Computed values

formula; space group; case; theory; remark; result
tetragonal Mg2Cu6P5; #139; -; r2SCAN meta-GGA; -; "field gradient Vzz (Mg) -0.21 ×10²¹ V/m²; field gradient's asymmetry (Mg) 0.00; quadrupole coupling size (Mg) 1.00 MHz; highest NQR line (Mg) 0.301 MHz"
MgO; Fm-3m; N on O's site next to a vacancy of Mg; HSE06 hybrid DFT; "N_O–v_Mg(+5) may not be converged; N_O–v_Mg can rearrange into a lower defect; N_O(+4) may not be converged"; binding energy (positive if they attract) (Fermi level at the valence band's top) 5.32 eV
CuAu3Ga2Al2Te8; P-4; temperature: 300; r2SCAN meta-GGA; -; "lattice thermal conductivity in its best direction at 300 K by the Boltzmann equation in r2SCAN 0.37 W/(m K); mean lattice thermal conductivity with one isotope of each element at 300 K by the Boltzmann equation in r2SCAN 0.35 W/(m K); share of the heat-carrying phonons' scattering that is by four-phonon collisions at 300 K by the Boltzmann equation in r2SCAN 26.6 %; free path beyond which half of the heat is carried at 300 K by the Boltzmann equation in r2SCAN 3.7 nm; lattice thermal conductivity along a at 300 K by the Boltzmann equation in r2SCAN 0.37 W/(m K); lattice thermal conductivity along b at 300 K by the Boltzmann equation in r2SCAN 0.37 W/(m K)"
triclinic Ni(NO3)2·6H2O; #2; -; r²SCAN+U+rVV10; -; Curie Weiss temperature -0.58 K
rhombohedral As2Te2S; #166; -; r²SCAN+rVV10; -; energy of formation -0.04 eV per atom
monoclinic TaV3Ga2; #12; -; r2SCAN meta-GGA; -; "reflectance (450 nm) 53 %; reflectance (550 nm) 54 %; reflectance (633 nm) 54 %; reflectance (650 nm) 54 %"
orthorhombic YB3O6; #72; nitrogen substitutional on oxygen (NO), 16k position, fractional coordinates 0.15, 0.4, 0.15, growth optimized for forming this defect; r²SCAN with HSE06 band edges; -; "formation energy with Fermi level at valence band top (charge +3) 1.28 eV; formation energy with Fermi level at valence band top (charge +2) 0.59 eV; formation energy with Fermi level at valence band top (charge 0) 2.45 eV; formation energy with Fermi level at valence band top (charge -1) 5.28 eV"
a-Ag10Ge23Sb11Te56 (at.%); -; -; r²SCAN+rVV10; a learned potential made the glass; "density 5.939 g/cm³; Young's modulus 25.652 GPa; mean coordination 3.263; mean bond length 2.798 Å; formation energy 0.040 eV/atom"
Cr2TaO6; P-31m; -; r²SCAN+U; -; "colour CIELAB (L*) 50; colour CIELAB (a*) -1; colour CIELAB (b*) -3; colour CIELAB (C*) 3"
rhombohedral PbSnTe2; #166; -; r²SCAN with spin–orbit coupling; The undoped crystal's own electrons and holes change the coefficient by 10 μV/K or more up to 10¹⁸ per cm³ at 300 K, up to 10¹⁹ at 600 K and up to 10²⁰ at 900 K, and the second set's often at heavier doping and lower temperature too. Those values hang on the gap, and on giving electrons and holes the same relaxation time. r2SCAN usually makes a gap too narrow. HSE06 gives these bands a gap of 0.06 eV; "undoped Seebeck coefficient (300 K) 14 μV/K; undoped Seebeck coefficient (600 K) 34 μV/K; undoped Seebeck coefficient (900 K) 37 μV/K"
orthorhombic ordered Sn0.875Ge0.125O2; #71; temp. 600 K; r2SCAN meta-GGA; -; "lattice thermal conductivity 12 W/(m K); isotopically pure lattice thermal conductivity 12 W/(m K); lattice thermal conductivity in 100 nm grains 8.4 W/(m K); lattice thermal diffusivity 3.7 mm²/s; isochoric heat capacity 3.23 MJ/(m³ K); heat capacity weighted anharmonic linewidth percent of frequency 2.1"
(100) orthorhombic CaMgAu surface; #62; top layer Ca, then Mg; r2SCAN meta-GGA; -; surface energy 0.86 J/m²
orthorhombic NaAgZnF4; #74; zinc-on-sodium antisite (ZnNa); HSE06 hybrid DFT; -; "transition level above valence band (+1/0) 3.58 eV; transition level below conduction band (+1/0) 0.20 eV"
hexagonal CsSrCO3F; #187; (11-20)-plane biaxial strain: +0.75%; PBEsol+D3(BJ); -; calculated band gap 4.44 eV
(110) tetragonal SrAu2Sn2 surface; #129; -; r2SCAN meta-GGA; -; work function 3.69 eV
orthorhombic Cr3O8; #58; -; r²SCAN+U; -; "energy above hull 54 meV/atom; density 3.08 g/cm³"